DFT-r2SCAN run on Ba3Al10TiO20 (space group C2/m) finished: stiffness coefficient c46 = 4.6 GPa
DFT-PBEsol run on Rb2AgNbO4 (space group I-4) finished: average electronic part of the relative permittivity = 3.527, zero-frequency electronic refractive index (directional average) = 1.878, ne − no = -0.032
PET-MAD-S 1.6 (machine-learned potential) run on BaZnSi3 (space group I-4m2) finished: Voigt–Reuss–Hill shear modulus = 26.59 GPa, E_VRH = 69.76 GPa, C11 = 96.31 GPa, C12 = 49.52 GPa, C13 = 48.30 GPa, C33 = 76.06 GPa
N12 run on KLiTlSb (space group R3m), (11-20) surface, slab thickness = 7.1 Å (remark: doubtful: it includes the strain energy of another functional's geometry) finished: surface energy γ = 0.30 J/m2
DFT-HSE06 run on Ba2Nb6O15(TeO3)2 (space group C2/m), (20-1) surface, ending in half a plane of O over O, from the bulk band edges finished: E_vac − E_VBM = 8.47 eV
PET-MAD-S 1.6 (machine-learned potential) run on InGaNAs (space group Pm) finished: Voigt–Reuss–Hill shear modulus = 39.64 GPa, E_VRH = 103.5 GPa, Poisson's ratio (Hill) = 0.305, Vickers hardness predicted by an empirical model = 5.986 GPa, polycrystalline longitudinal sound velocity = 4.839 km s⁻¹, isotropic aggregate VS = 2.563 km s⁻¹
DFT-r2SCAN run on ThPtSb3 (space group Pbcm), (110) surface finished: vacuum work function = 4.09 eV
DFT-r2SCAN run on Ca2CoIr3Ge4 (space group P-4m2) finished: average Bader charge of Ca = 1.44 e, average Bader charge of Co = -0.07 e, average Bader charge of Ir = -1.25 e, average Bader charge of Ge = 0.23 e
MACE-MPA-0 (machine-learned potential) run on LaMnSi (space group P4/nmm), V_La[0], relative to the pure elements, supercell of 24 atoms finished: E_f = 2.38 eV
r²SCAN+rVV10 and r²SCAN run on Cu2InGaTe2Se2 (space group C2) finished: vibrational frequency with the highest IR intensity = 214 cm-1, integrated intensity of the strongest infrared absorption band = 160 km/mol, infrared intensity sum = 1049 km/mol, maximum polar-mode LO frequency ωLO = 227 cm-1
r²SCAN+rVV10 run on trigonal La2O3(0001)/hexagonal InGaO3(10-12), lattice match 3 finished: ideal work of separation (W_sep) = 1.43 J/m2, closest atomic contact across the interface = 1.85 angstrom, interface dipole potential step ΔV = -1.67 eV
r²SCAN with HSE06 band edges run on strontium gallate (SrGa2O4) (space group P2_1), O_i finished: ε(−/2−) − Ev = 2.86 eV, Ec − ε(−/2−) = 1.95 eV
DFT-r2SCAN run on orthorhombic lanthanum indium oxide (space group Pnma) finished: density ρ = 7.12 g/cm3, energy relative to the most stable decomposition products = -31 meV/atom, E_coh = 5.77 eV per atom
DFT-r2SCAN run on MgRu2Ir3 (space group P4mm) finished: formation energy = -0.09 eV per atom
DFT-r2SCAN run on Sc8Fe2Zn (space group Imm2) finished: density ρ = 3.94 g/cm3
DFT-r2SCAN run on Nb2FeP (space group P2_1/m) finished: plasma energy = 2.35 eV, Fermi velocity vF (rms) = 2.67 ×10⁵ m/s, interconnect figure of merit ρλ = 25.5 ×10⁻¹⁶ Ω m², ωp,min = 1.94 eV, max. plasma freq. = 2.60 eV, resistivity–mean free path product along the best axis = 21.6 ×10⁻¹⁶ Ω m²
TASK run on Na3VSSe3 (space group R3m) (remark: doubtful) finished: harmonic average of the effective mass of holes over crystal directions = 6.386 m_0
DFT-r2SCAN run on Ca3Ir2Ge4 (space group C2/m) finished: DOS at the Fermi level = 0.44 per eV per atom
rev-vdW-DF2 run on xenon (Xe) (space group Im-3m) finished: volume per atom = 61.2 Å³ per atom
r²SCAN+rVV10 run on CaMn2Bi2 (space group P-3m1) finished: nearest-neighbour bond length d(Mn–Bi) = 2.79 angstrom, nearest-neighbour bond length d(Ca–Bi) = 3.25 angstrom
r²SCAN+U+rVV10 run on Fe4(C2O4)(PO4)2·2H2O (space group P2_1/c) finished: electron band mass = 9.90 m_0
DFT-r2SCAN run on Sc2OSe2 (space group Ibam) finished: volume per atom = 18.2 Å³ per atom
r²SCAN+U shifted to the HSE06 gap run on Sr2YMoO6 double perovskite finished: theoretical onset–gap separation (E_onset − E_gap) = 0.58 eV, threshold energy for direct absorption of 10 per micrometer = 1.92 eV, α_direct at λ = 589 nm = 10 per μm, ideal solar cell efficiency η (thickness L = 0.5 μm, direct absorption) = 11.0 %
r²SCAN+U run on ilmenite-type CuVO3 (space group R-3), (0001) surface, on: cation finished: adsorption energy for CO bound to a cationic metal or metalloid centre = -1.31 eV, adsorption energy for H2O bound to a cationic metal or metalloid centre = -0.68 eV, adsorption energy difference (CO minus H2O) at a metal or metalloid cation site = -0.63 eV